1. Nb (Im-3m): r²SCAN mass per unit volume 8.57 g/cc, ΔE vs. competing phases 0 meV per atom, crystal binding energy relative to isolated atoms 6.43 eV atom⁻¹, DOS at the Fermi level 1.42 per eV per atom; vs experiment: density = 8.5 g/cm³ (bcc), cohesive energy = 721.3 kJ/mol, or 7.476 eV per atom (atomization enthalpy at 298 K)